Calculated properties

When tetragonal F5 La1 O1 V2 [P4/mmm, #123] is calculated with r2SCAN+U, the unit cell volume (Z = 1) is 119.3 Å³ and the volume per atom is 13.26 Å³.
We ran r2SCAN on cubic K1 Li1 S1 [P213, #198] and found that its cell volume V is 284.2 Å³ and its number of atoms in the cell is 12.
When tetragonal Ba1 Ni1 P2 V1 [I-4m2, #119] is calculated with r2SCAN, the cell volume V (10 atoms) is 194.8 Å³.
When orthorhombic Al4 As2 P1 Sb1 [Pmm2, #25] is calculated with GFN1-xTB (tight binding), the unit-cell volume is 178.6 Å³ and the number of formula units Z is 1.
When hexagonal Se3 Ta1 [P63/mcm, #193] is calculated with r2SCAN+rVV10, the cell volume V (Z = 2) is 195.0 Å³.
When monoclinic Ag1 O2 Sr1 [C2/m, #12] is calculated with PBEsol, the unit cell volume is 241.7 Å³, the number of atoms in the cell is 16 and the volume per atom is 15.11 Å³.
When CaPo [Fm-3m] is calculated with GAM, the unit cell volume is 300.5 Å³ and the number of atoms in the cell is 8.
When MgNi2Cu [I4/mmm] is calculated with r2SCAN, the unit cell volume is 96.32 Å³ and the number of formula units Z is 2.